Computed values

Task: estimate the r2SCAN+rVV10 result for AgCuAl2Te4 in I-4.
Answer: direction-averaged coefficient of linear thermal expansion (CLTE) at room temperature 7.9 10⁻⁶/K, mean α$_{L}$ (300–1000 K) 8.4 10⁻⁶/K, direction-averaged linear thermal expansivity at room temperature from a full quasi-harmonic calculation 8.3 10⁻⁶/K, average Gruneisen parameter at room temperature 0.94, thermal pressure coefficient at room temperature 1.3 MPa/K and zero-point volume expansion 0.40 % of volume